Calculated properties

Within r2SCAN+U, ZnSc2CrO6 [C2/c, No. 15] is found to have a crystal density of 4.37 g/cm3 and an energy relative to the most stable decomposition products of 137 meV/atom.

Pt4CuSb3 [Cmcm, No. 63] was studied in r2SCAN+rVV10, where its crystal density equals 13.10 g/cm3, its energy relative to the most stable decomposition products equals 16 meV/atom, its cohesive energy equals 4.98 eV atom⁻¹ and its total density of states (TDOS) at E_F equals 0.46 per eV per atom.

Within r2SCAN, NbVInC [P63mc, No. 186] is found to have a crystal density of 7.71 g/cm3, an energy relative to the most stable decomposition products of 19 meV/atom, a cohesive energy of 5.74 eV atom⁻¹ and a total density of states (TDOS) at E_F of 0.40 per eV per atom.

Within r2SCAN+rVV10, amorphous In2O3-Al2O3 (molar ratio 66:34) (remark: a learned potential made the glass) is found to have a volumetric mass density of 5.74 g/cm3.

In3S [R-3m, No. 166] was studied in r2SCAN, where its crystal density equals 6.200 g/cm3, its mean NN distance equals 2.894 angstrom, its cell length a equals 3.881 angstrom and its average S-site bond length (6 nearest neighbors) equals 2.824 angstrom.

Within r2SCAN+D4, Pt2Ag5H4 [P4/mmm, No. 123] is found to have a crystal density of 11.24 g/cm3, an energy relative to the most stable decomposition products of 41 meV/atom and a total density of states (TDOS) at E_F of 0.17 per eV per atom.

Mn2IrO6 [P-421m, No. 113] was studied in r2SCAN+U, where its crystal density equals 7.56 g/cm3, its energy relative to the most stable decomposition products equals 6 meV/atom and its total density of states (TDOS) at E_F equals 0.19 per eV per atom.

C49-titanium disilicide was studied in r2SCAN, where its crystal density equals 4.07 g/cm3, its energy relative to the most stable decomposition products equals -16 meV/atom, its cohesive energy equals 5.22 eV atom⁻¹ and its total density of states (TDOS) at E_F equals 0.24 per eV per atom. When it is measured, the density is 3.85 g/cm³ (C49, X-ray).

Within r2SCAN, Y2VPt3 [R-3m, No. 166] is found to have a crystal density of 12.06 g/cm3, a mean NN distance of 2.794 angstrom, a cell length a of 5.528 angstrom, a unit-cell parameter c of 12.71 angstrom and an average Pt-site bond length (12 nearest neighbors) of 2.941 angstrom.

Within r2SCAN+rVV10, InAs [R3m] is found to have a crystal density of 5.60 g/cm3, an energy relative to the most stable decomposition products of 5 meV/atom and a cohesive energy of 3.21 eV atom⁻¹. Experiment gives InAs (zinc blende, F-43m) a cohesive energy of 549 kJ/mol. Experiment gives InAs (zincblende, F-43m) a density of 5.67 g/cm³ (300 K).

TiRe2Al [Fm-3m, No. 225] was studied in r2SCAN, where its crystal density equals 12.76 g/cm3, its energy relative to the most stable decomposition products equals 246 meV/atom, its cohesive energy equals 6.05 eV atom⁻¹ and its total density of states (TDOS) at E_F equals 1.18 per eV per atom.

Within r2SCAN, CaZnGa4 [Cmcm, No. 63] is found to have a crystal density of 5.64 g/cm3, an energy relative to the most stable decomposition products of 106 meV/atom, a cohesive energy of 2.74 eV atom⁻¹ and a total density of states (TDOS) at E_F of 0.30 per eV per atom.